According to r2SCAN + spin-orbit coupling, p-type transport in gamma-Cl2Pd (remark: The undoped crystal's own electrons and holes change the coefficient by 10 μV/K or more up to 10¹⁸ per cm³ at 600 K and up to 10¹⁹ at 900 K, and the second set's often at heavier doping and lower temperature too. Those values, of which some even have their sign reversed, hang on the gap, and on giving electrons and holes the same relaxation time. r2SCAN usually makes a gap too narrow. HSE06 gives these bands a gap of 2.08 eV) has a Seebeck coefficient α for a doping density of 1e+18/cm³ at 600 K of 664 uV/K, a Seebeck coefficient α for a doping density of 1e+19/cm³ at 600 K of 494 uV/K, a Seebeck coefficient α for a doping density of 1e+20/cm³ at 600 K of 304 uV/K and a Seebeck coefficient α for a doping density of 1e+21/cm³ at 600 K of 154 uV/K.

At the r2SCAN + spin-orbit coupling level, NiRh2Pd2 (P-3m1) shows a magnetocrystalline anisotropy K of 1.97 MJ/m³, a magnetocrystalline energy of 0.29 meV per magnetic atom, a μ₀H_K of 7.7 T, a dimensionless magnetic hardness (κ) of 2.44, an upper limit of the energy product of 83 kJ/m³ and a spin contribution to the magnetization of 0.64 T.

According to r2SCAN, GeRuS (Pmn21) has a maximum phonon wavenumber of 438 cm-1, a frequency of the uppermost LO branch as q → 0 of 438 cm-1, an average phonon wavenumber of 246 cm-1, a ΘD from the first moment of the phonon DOS of 473 K, a max. phononic bandgap width of 24 cm-1 and a zero-point energy (ZPE) of 45.8 meV/atom.

According to r2SCAN, PtSrZn (P4/nmm) has an optical absorption per unit volume of a small spherical particle in water between 400 and 700 nm of 19 μm²/μm³ and an optical absorption per unit volume of a small spherical particle in water between 700 and 1350 nm of 4.9 μm²/μm³.